DFT results

According to SevenNet-l3i5+D3(BJ) (machine-learned potential), In2Ga4PSb5 (space group P3m1) has a minimum optical phonon frequency ω_min at the Γ point (imaginary modes negative) of 21.70 cm-1.
At the PET-MAD-S 1.6 (machine-learned potential) level, InAlBi2 (space group R3m) shows a minimum optical phonon frequency ω_min at the Γ point (imaginary modes negative) of 27.69 cm-1.
At the PET-MAD-S 1.6 (machine-learned potential) level, Ti4MoWC4 (space group Pm) (-1.5% (001) biaxial strain) shows a minimum optical phonon frequency ω_min at the Γ point (imaginary modes negative) of 116.3 cm-1.
At the r2SCAN level, PbSnSSe (space group R3m) (under 1 GPa pressure) (remark: doubtful: the cell may not be fully relaxed) shows a minimum optical phonon frequency ω_min at the Γ point (imaginary modes negative) of -26.16 cm-1.
According to PBEsol, 2H-BaNiO3 (-1% strain applied along the [0001] axis) has a minimum optical phonon frequency ω_min at the Γ point (imaginary modes negative) of 15.51 cm-1.
According to HSE06, YZn (space group Cmcm) has a minimum optical phonon frequency ω_min at the Γ point (imaginary modes negative) of 104.6 cm-1.
At the r2SCAN level, Ni3Ge (space group P63/mmc) shows a minimum optical phonon frequency ω_min at the Γ point (imaginary modes negative) of 47.30 cm-1.
According to rVV10, SiI4 (space group I-42m) has a minimum optical phonon frequency ω_min at the Γ point (imaginary modes negative) of 34.75 cm-1.
At the PBEsol level, ZnTe (space group P6422) (+6.75% [0001]/[1-100] shear strain) shows a minimum optical phonon frequency ω_min at the Γ point (imaginary modes negative) of 41.92 cm-1.
At the HSE06 level, CsHSe3 (space group P21) shows a minimum optical phonon frequency ω_min at the Γ point (imaginary modes negative) of 18.30 cm-1.
According to PBEsol, Mg2Cd2SSe3 (space group P3m1) has a minimum optical phonon frequency ω_min at the Γ point (imaginary modes negative) of 30.83 cm-1.
According to PET-OMat-S (machine-learned potential), Zr2Co2Ni (space group Immm) has a minimum optical phonon frequency ω_min at the Γ point (imaginary modes negative) of 115.8 cm-1.
At the r2SCAN level, Cd3Pt4In (space group I4/mmm) shows a minimum optical phonon frequency ω_min at the Γ point (imaginary modes negative) of 66.76 cm-1.
According to MACE-MPA-0 (machine-learned potential), YMn2Ga2C (space group P4/mmm) (-1% uniaxial strain along [100]) has a minimum optical phonon frequency ω_min at the Γ point (imaginary modes negative) of -51.38 cm-1.
According to MACE-MPA-0 (machine-learned potential), Ti3Rh (space group Fm-3m) (remark: not the ground state) has a minimum optical phonon frequency ω_min at the Γ point (imaginary modes negative) of 113.4 cm-1.
According to r2SCAN+rVV10, TaMnTe4 (space group P2/m) has a minimum optical phonon frequency ω_min at the Γ point (imaginary modes negative) of 47.61 cm-1.
According to PBEsol, Be2Al2Si2P5N (space group P1) (-3.6% uniaxial strain along [100], other dimensions held) has a minimum optical phonon frequency ω_min at the Γ point (imaginary modes negative) of 113.1 cm-1.
At the r2SCAN level, PtAu2 (space group P-3m1) shows a minimum optical phonon frequency ω_min at the Γ point (imaginary modes negative) of 50.93 cm-1.
At the PET-MAD-S 1.6 (machine-learned potential) level, MgZn3TeSe3 (space group Pm) (lattice fixed to that of CdZn3TeSe3) shows a minimum optical phonon frequency ω_min at the Γ point (imaginary modes negative) of 54.71 cm-1.
According to rVV10, TiAs2S6 (space group R3) (-0.75% (0001) biaxial strain) has a minimum optical phonon frequency ω_min at the Γ point (imaginary modes negative) of 85.83 cm-1.
According to rVV10, HfMoS3Te (space group P3m1) has a minimum optical phonon frequency ω_min at the Γ point (imaginary modes negative) of 20.48 cm-1.
At the rVV10 level, HfZrTiTeO5 (space group P1) shows a minimum optical phonon frequency ω_min at the Γ point (imaginary modes negative) of 72.04 cm-1.
At the PET-OMat-S+D3(BJ) (machine-learned potential) level, LaLuO3 (space group P-6m2) shows a minimum optical phonon frequency ω_min at the Γ point (imaginary modes negative) of 74.51 cm-1, a κl,avg (300 K) of 9.379 W/(m K), a lattice thermal conductivity perpendicular to the c axis at 300 K of 7.774 W/(m K), a κph ∥ c at 300 K of 12.59 W/(m K) and a directionally averaged lattice thermal conductivity at 300 K without isotope scattering of 9.383 W/(m K).
At the PBEsol level, HfMnGa (space group I4mm) shows a minimum optical phonon frequency ω_min at the Γ point (imaginary modes negative) of 166.2 cm-1.